Computed values

Q: What does hybrid DFT (HSE06) give for B1 C1 Ti2 (space group Amm2, #38)?
A: The cell volume V (Z = 2) is 77.38 Å³.

Task: estimate the SevenNet-l3i5 (machine-learned potential) result for Pb3 Se2 Te1 (space group Immm, #71).
Answer: volume of the unit cell (12 atoms) 381.9 Å³

Task: estimate the SCAN result for Au1 Cu1 (space group P$\bar{6}$m2, #187).
Answer: unit cell volume 28.93 Å³ and number of formula units Z 1

Q: What does DFT-PBEsol give for Au2 Pd1 Sc1 (space group P4/mmm, #123)?
A: The cell volume (Z = 1) is 67.20 Å³.

Q: What does DFT-PBEsol give for B19 WIr (space group Pmma, #51)?
A: The unit cell volume is 58.84 Å³, the number of formula units Z is 2 and the volume per atom is 14.71 Å³.

Q: What does rev-vdW-DF2 give for Ni1 Pd3 S8 (space group R$\bar{3}$m, #166)?
A: The conventional cell volume (hexagonal axes) is 676.8 Å³, the number of atoms in the cell is 36 and the volume per atom is 18.80 Å³.

Task: estimate the DFT-PBEsol result for Mn4 Ni1 Pd3 (space group P4/mmm, #123).
Answer: cell volume 110.1 Å³, number of atoms in the cell 8 and volume per atom 13.76 Å³

Q: What does DFT-PBEsol give for Zr5Cr (space group P4/mmm)?
A: The volume of the unit cell (Z = 1) is 121.4 Å³.

Task: estimate the r²SCAN+SOC result for Hf4Zr4Mo3WIr4 (space group P-43m).
Answer: conventional cell volume (16 atoms) 283.0 Å³

Q: What does DFT (r2SCAN) give for Mg2 O4 Sn1 (space group Cmmm, #65)?
A: The unit-cell volume is 162.5 Å³ and the number of formula units Z is 2.

Task: estimate the hybrid DFT (HSE06) result for Ti3WN2 (space group Imma).
Answer: cell volume V (24 atoms) 288.3 Å³

Q: What does DFT (r2SCAN) give for B1 Ba3 N3 (space group Cmcm, #63)?
A: The conventional cell volume is 588.8 Å³ and the number of atoms in the cell is 28.